Calculated properties

| Compound | Space group | Theory | Result |
|---|---|---|---|
| BaCaZr2O6 | Fm-3m, cubic | MACE-MPA-0 (machine-learned potential) | unit cell volume 596.6 Å³; number of formula units Z 4; volume per atom 14.91 Å³ |
| Hf3Ti2N5 | R-3m, rhombohedral | MACE-MPA-0 (machine-learned potential) | unit cell volume (hexagonal axes, 30 atoms) 326.6 Å³; volume per atom 10.89 Å³ |
| CaAg2SiS3Se | P1, triclinic | r2SCAN | unit cell volume 177.3 Å³; number of atoms in the cell 8 |
| RbSrAu2Sb2 | P-3m1, trigonal | r²SCAN+rVV10 | unit cell volume (6 atoms) 185.4 Å³ |
| laitakarite (Bi4Se3) | R-3m | r²SCAN+rVV10 | unit cell volume (hexagonal axes, 21 atoms) 645.3 Å³ |
| TlLaS2 | R-3m, rhombohedral | r²SCAN+rVV10 | unit cell volume (hexagonal axes) 345.8 Å³; number of atoms in the cell 12 |
| NaGeSbO5 | C2/c, monoclinic | PBE | unit cell volume (32 atoms) 413.1 Å³; volume per atom 12.91 Å³ |
| La2RhPt7P | Amm2, orthorhombic | r2SCAN | unit cell volume 405.5 Å³; number of atoms in the cell 22; volume per atom 18.43 Å³ |